We ran r2SCAN+rVV10 on CsCmTe2 (space group P63/mmc) and found that its M_tot is 0.00 μB per formula unit.
When LiTl2CmCl6 (space group P-1) is calculated with r2SCAN+rVV10, the M_tot is 0.00 μB per formula unit.
We ran r2SCAN+rVV10 on KCmSe2 (space group R-3m) and found that its M_tot is 0.00 μB per formula unit.